compound  symmetry  case  method  remark  result
NaCrP2O7  P21/c  -  r2SCAN+U  -  number of electrons in occupied 3d states per Cr atom 4.0; Cr 3d-band center vs. VBM (occupied states) -2.18 eV; number of electrons in occupied 3p states per P atom 1.1; P 3p-band center vs. VBM (occupied states) -5.96 eV; number of electrons in occupied 2p states per O atom 5.0; O 2p-band center vs. VBM (occupied states) -3.63 eV
Li$_5$AsS$_4$Br$_2$  Amm2, No. 38  -  r2SCAN+rVV10  -  formation energy -1.20 eV atom⁻¹
Pt$_3$SrAs  I4mm, No. 107  -  DFT-r2SCAN  -  unscreened free-carrier plasma energy ħω_p 3.51 eV; minimum Drude plasma frequency over polarization directions 3.29 eV; lowest bulk plasmon energy 10.04 eV; plasmonic figure of merit −ε′/ε″ at 633 nm 0.07; total solar absorptance of an opaque surface 44 %; luminous transmittance of a 10 nm thick film 28 %
CuMgAuO2  P21/c  -  DFT-r2SCAN  -  maximum local magnetic moment 0.60 Bohr magnetons; magnetisation μ$_{0M}$ 0.00 T; Fermi-level spin polarization magnitude 0.00 %
C10H10Br2O6  Cc  -  r2SCAN+rVV10 shifted to the HSE06 gap  -  static index of refraction (electronic only) 1.72; high-frequency dielectric constant 2.97; refractive index at 589 nm 1.77; birefringence in the long-wavelength limit 0.176; double refraction for 589 nm light 0.226; V$_d$ 18
RuV$_2$Ti  F$\bar{4}$3m, No. 216  at 9 GPa  DFT-r2SCAN  -  a-axis lattice constant 5.967 angstrom; theoretical density 7.843 g/cm³; mean nearest-neighbor separation 2.584 angstrom; smallest first-neighbour distance of vanadium 2.584 angstrom; largest V–ligand distance in the first coordination shell 2.584 angstrom; volumetric change -3.891 %
SnSr$_6$S$_8$  Fm$\bar{3}$m, No. 225  on the lattice of Ca6SnS8  DFT-r2SCAN  -  softest optical mode frequency at q = 0 (negative if unstable) 65.35 cm-1; mean electronic dielectric constant ε$_∞$ 4.724; directionally averaged long-wavelength refractive index 2.174; birefringence (n$_e$ − n$_o$) 0.000
SnAlNb$_6$  Amm2, No. 38  -  DFT-r2SCAN  metallic, and in good metals electrons carry most of the heat  bulk/shear modulus ratio 2.43; longitudinal wave velocity 5.65 km s⁻¹; transverse acoustic velocity 2.91 km s⁻¹; average elastic wave velocity v$_m$ 3.26 km s⁻¹; T$_{Debye}$ 370 K; κ$_L$,min 0.93 W/m-K
Pd$_5$B$_2$/O-terminated diamond(001) contact  -  -  r2SCAN with HSE06 band edges  this method failed its lab check  φ$_{Bn}$ 2.46 eV; φ$_{Bp}$ 2.84 eV
Au$_2$LaBa  Pmn2$_1$, No. 31  -  DFT-r2SCAN  -  calculated band gap 0.00 eV
CrCaF$_6$  Fm$\bar{3}$m, No. 225  -  r2SCAN+U  -  absolute difference between majority- and minority-spin VBM energies 1.46 eV; E$_{CBM}$(opposite spin) − E$_{CBM}$ 1.51 eV
MnMgS$_2$  R3m, No. 160  -  DFT-r2SCAN  -  K$_0$ 60 GPa
ZnMg$_{30}$SrO$_{32}$  P4/mmm, No. 123  -  DFT-r2SCAN  -  number of electrons in occupied 3d states per Zn atom 9.9; Zn 3d-band center vs. VBM (occupied states) -4.44 eV; number of electrons in occupied 2p states per O atom 5.5; O 2p-band center vs. VBM (occupied states) -2.50 eV
IrInGe  P4/nmm  -  DFT-r2SCAN  -  average QTAIM charge of Ir -1.20 e; average QTAIM charge of In 0.63 e; average QTAIM charge of Ge 0.58 e
Sc5Zr2S8  I4/mmm  -  r2SCAN+rVV10  -  K$_0$ 106 GPa
Zn$_3$PdMg$_4$  P4/mmm, No. 123  -  DFT-r2SCAN  -  single-crystal elastic constant C11 79.4 GPa; single-crystal elastic constant C12 60.0 GPa; single-crystal elastic constant C13 60.6 GPa; single-crystal elastic constant C33 71.6 GPa; single-crystal elastic constant C44 61.9 GPa; single-crystal elastic constant C66 58.1 GPa